Formula, Symmetry, Functional, Result
Ta3VC2, P3m1, DFT-PBEsol, "elastic stiffness coefficient c33 490.9 GPa; elastic stiffness coefficient c44 115.3 GPa; polarization-averaged intraband plasma energy 2.649 eV; Drude ħω_p (ab-plane component) 2.621 eV; ħω_p,c 2.703 eV; ⟨ρλ⟩ (orientational average) 29.96 10⁻¹⁶ Ω m²"
ScYAlN3, P3m1, DFT-PBEsol, elastic stiffness coefficient c33 428.8 GPa; elastic stiffness coefficient c44 125.0 GPa; Poisson's ratio νH in the Hill approximation 0.248; longitudinal sound velocity vl (polycrystalline) 8.571 km/s; vt (polycrystal) 4.961 km/s; Debye temperature from elastic wave velocities 731.7 K
CaZn5, P6/mmm, DFT-PBEsol, elastic stiffness coefficient c33 176.1 GPa; elastic stiffness coefficient c44 52.72 GPa; Poisson's ratio νH in the Hill approximation 0.235; longitudinal sound velocity vl (polycrystalline) 4.732 km/s; vt (polycrystal) 2.786 km/s; Debye temperature from elastic wave velocities 359.1 K
ordered In0.5Al0.5N, R-3m, DFT-PBEsol, elastic stiffness coefficient c33 470.0 GPa; elastic stiffness coefficient c44 121.1 GPa; Poisson's ratio νH in the Hill approximation 0.241; longitudinal sound velocity vl (polycrystalline) 7.628 km/s; vt (polycrystal) 4.458 km/s; Debye temperature from elastic wave velocities 674.3 K